1. monoclinic CsRbK₂Cl₄ (P2/m, monoclinic): HSE06+BSE exciton binding energy (lowest direct state) 1.093 eV, lowest dipole-allowed exciton energy 5.104 eV, strong-absorption onset (α = 10 μm⁻¹) 4.910 eV, 589 nm reflectivity 6.674 %, refractive index n (λ = 589 nm) 1.697
2. amorphous 54SnO₂·46ZnO: r2SCAN with HSE06's shift (remark: a learned potential made the glass) n(633 nm) 2.079